r2SCAN meta-GGA predicts that LiO in P4_2/mnm has a unit cell volume (8 atoms) of 76.24 Å³.

DFT (PBE) gives PbCdSe2 in R3m a unit cell volume (hexagonal axes) of 418.4 Å³ and a number of atoms in the cell of 12.

LAK predicts that KOs2O6 in Fd-3m has a unit cell volume (72 atoms) of 1049 Å³.

DFT (PBEsol) gives NaCl-type ZnTe a unit cell volume of 180.3 Å³ and a number of atoms in the cell of 8.

r2SCAN meta-GGA gives Pd2Zn in I4/mmm a unit cell volume of 85.50 Å³, a number of formula units Z of 2 and a volume per atom of 14.25 Å³.

rev-vdW-DF2 predicts that C15 CaAl2 has a unit cell volume of 512.7 Å³ and a number of formula units Z of 8.

DFT-LDA gives rock-salt NpS a unit cell volume (8 atoms) of 154.4 Å³.

PET-OMat-S+D3(BJ) (machine-learned potential) gives AgCuI2 in P2_1/m a unit cell volume of 217.6 Å³ and a number of atoms in the cell of 8.

r2SCAN+rVV10 predicts that CsCd4Sb3 in R-3m has a unit cell volume (hexagonal axes, Z = 3) of 782.4 Å³.

r2SCAN meta-GGA gives MgMnRh2 in P4/mmm a unit cell volume (Z = 1) of 57.12 Å³ and a volume per atom of 14.28 Å³.

DFT (PBEsol) predicts that Zn6S5Se in R3m has a unit cell volume (hexagonal axes, 36 atoms) of 709.8 Å³.

HSE06 hybrid DFT predicts that Ba3ZnO4 in Pnma has a unit cell volume (Z = 4) of 573.8 Å³.

PET-OMat-S (machine-learned potential) gives MnPd7 in R-3m a unit cell volume (hexagonal axes, 24 atoms) of 365.3 Å³.

DFT (PBEsol) gives Ca3Al3Si2NbO14 in P321 a unit cell volume (23 atoms) of 271.1 Å³.

DFT (PBEsol) predicts that rhombohedral SnTe has a unit cell volume (hexagonal axes) of 186.6 Å³ and a number of atoms in the cell of 6.

MACE-MPA-0 (machine-learned potential) gives Al4NPSb2 in R3m a unit cell volume (hexagonal axes) of 523.6 Å³ and a number of formula units Z of 3.

revPBE+D3(BJ) predicts that CdHgS2 in P-4m2 has a unit cell volume (4 atoms) of 101.0 Å³.

r2SCAN meta-GGA predicts that Nb3IrPt2 in P4/mmm has a unit cell volume (Z = 1) of 96.31 Å³ and a volume per atom of 16.05 Å³.

SevenNet-l3i5 (machine-learned potential) predicts that TiTa3Al2C2 in P3m1 has a unit cell volume of 115.1 Å³ and a number of atoms in the cell of 8.

rVV10 gives C6H8N2O2 in P2_1/c a unit cell volume of 305.3 Å³, a number of atoms in the cell of 36 and a volume per atom of 8.480 Å³.

PBEsol+D3(BJ) predicts that Cs2P2S5O in Imm2 has a unit cell volume of 527.7 Å³ and a number of atoms in the cell of 20.

r2SCAN meta-GGA predicts that Dy3CS2 in Immm has a unit cell volume (12 atoms) of 234.8 Å³.

BLYP predicts that bcc Co has a unit cell volume (2 atoms) of 23.11 Å³ and a volume per atom of 11.55 Å³.

DFT (PBEsol) gives Mg5In in Amm2 a unit cell volume (Z = 2) of 269.9 Å³ and a volume per atom of 22.49 Å³.

r2SCAN meta-GGA predicts that SrCa2BiN in Pmma has a unit cell volume (Z = 2) of 250.6 Å³.

DFT (PBEsol) gives Ti3Ni3BSi2 in P-62m a unit cell volume (9 atoms) of 107.8 Å³.

r2SCAN meta-GGA gives Ga2ZnSnN4 in Pm a unit cell volume of 99.79 Å³ and a number of formula units Z of 1.

r2SCAN meta-GGA gives Ba4B11O20F in Cmc21 a unit cell volume (Z = 4) of 1748 Å³.

DFT-LDA gives CaMgSe2 in Cmcm a unit cell volume of 383.7 Å³ and a number of formula units Z of 4.

r2SCAN meta-GGA gives IrRh2Pt in I-4m2 a unit cell volume of 113.6 Å³, a number of formula units Z of 2 and a volume per atom of 14.20 Å³.

DFT (PBEsol) gives LuTaO4 in P-4m2 a unit cell volume of 65.68 Å³ and a number of formula units Z of 1.

r2SCAN meta-GGA gives Mg6SnAl in P4/mmm a unit cell volume (Z = 1) of 170.4 Å³.